Computed values

[r²SCAN+U] orthorhombic nickel(II) selenite (NiSeO3) in Pnma, temp. 600 K: lattice thermal conductivity within one 100 nm grain (a) = 2.8 W/(m K), lattice thermal conductivity within one 100 nm grain (b) = 3.3 W/(m K), lattice thermal conductivity within one 100 nm grain (c) = 3.1 W/(m K)